Computed values

Ag3Cl2Br (I4/mmm) / PET-OMAD-S (machine-learned potential) / volume of the conventional unit cell: 253.4 Å³ / number of formula units Z: 2
cadmium aluminum telluride Cd<sub>2</sub>Al<sub>2</sub>Te<sub>5</sub> (C2) / r2SCAN+rVV10 / volume of the conventional unit cell (Z = 2): 589.5 Å³
Br2 La2 Si1 (R-3m) / PET-OMAD-S+D3(BJ) (machine-learned potential) / volume of the conventional unit cell (hexagonal axes): 455.3 Å³ / number of atoms in the cell: 15
intermetallic Co<sub>4</sub>NiPt<sub>3</sub> (Cm) / MACE-MPA-0 (machine-learned potential) / unit cell volume (16 atoms): 207.7 Å³ / volume per atom: 12.98 Å³
tin germanide SnGe (P6<sub>3</sub>/mmc) / MACE-MPA-0 (machine-learned potential) / unit-cell volume: 230.5 Å³ / number of formula units Z: 4
Br2 Lu1 Se2 (P-1) / r2SCAN+rVV10 / volume of the conventional unit cell: 310.7 Å³ / number of atoms in the cell: 10
barium magnesium zinc nitride Ba<sub>2</sub>MgZnN (P4/mmm) / r2SCAN+rVV10 / conventional cell volume: 135.7 Å³ / number of formula units Z: 1
strontium cadmium oxide SrCd<sub>3</sub>O<sub>4</sub> (Pm-3m) / DFT-r2SCAN / unit-cell volume: 113.2 Å³ / number of atoms in the cell: 8
cesium rubidium lithium oxide CsRbLi<sub>2</sub>O<sub>2</sub> (Immm) / DFT-r2SCAN / conventional cell volume: 552.5 Å³ / number of atoms in the cell: 24
lanthanum sodium gold oxide La<sub>3</sub>NaAu<sub>2</sub>O<sub>6</sub> (C2/m) / DFT-PBEsol / unit-cell volume: 459.4 Å³ / number of formula units Z: 2
copper niobium sulfide CuNbS<sub>2</sub> (P-6m2) / DFT-r2SCAN / volume of the unit cell (4 atoms): 71.84 Å³
iron molybdenum oxide Fe<sub>2</sub>MoO<sub>6</sub> (P2<sub>1</sub>/c) / r2SCAN+U / conventional cell volume: 454.7 Å³ / number of formula units Z: 4
As1 Pb1 Sc4 Te2 (P2/m) / OFR2 / unit cell volume (Z = 1): 191.3 Å³
Ru6CuRhAl16 (C2/m) / DFT-PBEsol / cell volume (48 atoms): 663.2 Å³
rubidium cadmium chloride RbCdCl<sub>3</sub> (Pnma) / r2SCAN+rVV10 / cell volume (20 atoms): 531.4 Å³ / volume per atom: 26.57 Å³
WMoN2 (Imm2) / DFT-PBEsol / volume of the conventional unit cell: 79.79 Å³ / number of formula units Z: 2 / volume per atom: 9.974 Å³
Cu2 Se1 Sn1 Te3 Zn1 (Cm) / DFT-PBEsol / unit cell volume: 425.1 Å³ / number of atoms in the cell: 16
TiNbC2 (P4/mmm) / DFT-PBEsol / unit cell volume: 41.98 Å³ / number of atoms in the cell: 4
tantalum niobium sulfide TaNbS<sub>4</sub> (P2/m) / PBE+D3(BJ) / volume of the conventional unit cell: 110.0 Å³ / number of atoms in the cell: 6
niobium telluride Nb<sub>5</sub>Te<sub>8</sub> (P312) / r2SCAN+rVV10 / conventional cell volume (39 atoms): 1006 Å³
intermetallic Co<sub>2</sub>ZrPt<sub>2</sub> (I4/mmm) / MACE-MPA-0 (machine-learned potential) / conventional cell volume: 160.6 Å³ / number of atoms in the cell: 10
tantalum tungsten oxide TaWO<sub>4</sub> (I4<sub>1</sub>md) / DFT-PBEsol / conventional cell volume (24 atoms): 273.7 Å³
Cl1 H6 I1 O2 (R3m) / r2SCAN+rVV10 (remark: doubtful: it relaxed to a cell whose proportions differ from the given one's by over 8%) / volume of the conventional unit cell (hexagonal axes, Z = 3): 397.7 Å³
FeO (Ama2) / r2SCAN+U / unit cell volume (Z = 8): 189.4 Å³
Cl2 I2 In2 Sn1 (Immm) / r2SCAN+rVV10 / conventional cell volume: 473.2 Å³ / number of atoms in the cell: 14
B1 LuS / r2SCAN+rVV10 / unit cell volume: 152.4 Å³ / number of formula units Z: 4
hafnium zirconium niobium oxide HfZrNb<sub>2</sub>O<sub>8</sub> (Pmm2) / DFT-PBEsol / volume of the unit cell: 127.4 Å³ / number of formula units Z: 1
intermetallic Zn<sub>3</sub>PtSn<sub>8</sub> (Pm-3m) / MS1 / cell volume V (Z = 1): 287.8 Å³
Ba1 Fe1 S1 Te1 (Pmm2) / PET-OMat-S (machine-learned potential) (remark: doubtful: it relaxed to a cell whose proportions differ from the given one's by over 8%) / unit cell volume (8 atoms): 225.2 Å³
rutile ZnF2 (P42/mnm) / DFT-r2SCAN / unit cell volume (Z = 2): 69.18 Å³
MoSiC2 (R3m) / DFT-r2SCAN / volume of the unit cell (hexagonal axes, 12 atoms): 139.4 Å³ / volume per atom: 11.62 Å³
intermetallic Pt<sub>2</sub>ZnGa<sub>2</sub> (P-3m1) / MACE-MPA-0 (machine-learned potential) / conventional cell volume (Z = 1): 83.64 Å³